crystal; symmetry; system; functional; remark; result
Au2Al2Se3Te; C2; at 6 GPa; r²SCAN+D3(BJ); -; average volume per atom 22 Å³/atom
ruthenium sesquisilicide; #139; -; PBEsol+DMFT; -; "largest paramagnetic-state d-shell local moment at long times 0.248 Bohr magnetons; max. instantaneous d moment 1.438 Bohr magnetons; mass enhancement m*/m 1.327"
HfLi2Se3; #12; -; G0W0 with spin-orbit coupling; -; calculated energy gap 2.3 eV
strontium hexafluorogermanate; #148; -; r²SCAN shifted to the HSE06 gap; -; "direct optical absorption onset E_onset at 1 μm⁻¹ 9.22 eV; calculated offset of the absorption onset above the band gap 0.43 eV; direct optical absorption onset E_onset at 10 μm⁻¹ 9.63 eV; direct optical absorption coefficient α at λ = 589 nm 0.00 per μm; ideal solar cell efficiency for a 0.5 μm thick absorber with direct absorption only 0.0 %"
FRhS; #156; for T = 300 K; r²SCAN+rVV10; -; "phonon frequency below which 50% of the heat is carried for a grain size of 100 nm 109 cm^-1; phonon frequency below which 90% of the heat is carried for a grain size of 100 nm 179 cm^-1"
AgCaLaSi3; #69; -; r²SCAN; -; average volume per atom 22 Å³/atom
CaO4SrTi; #129; -; r²SCAN; -; formation energy from the elements -3.4 eV atom⁻¹
CsI6LaTl2; #146; -; WC; -; lowest q = 0 optical phonon frequency ν_opt (minus sign if imaginary) 24.88 cm^-1
AgCd2InS4; #121; (110) facet, top layer Cd2S2, then AgInS2, from the bulk band edges; HSE; -; surface ionization potential (IP) 6.5 eV
vanadium phosphide; #187; -; LDA; doubtful: it includes the strain energy of another functional's geometry; relative energy E_rel vs. the NiAs-type polymorph 12.05 meV/atom
calcium metatantalate; #12; (10-1) facet, top layer O, then O and TaO; r²SCAN; -; surface energy γ 0.7 J/m^2
AcAgCaTe3; #11; V_{Ac}, in the growth limit that most favours this defect; r²SCAN+rVV10 with HSE06 band edges; further charges may be stable; midgap formation energy 1.93 eV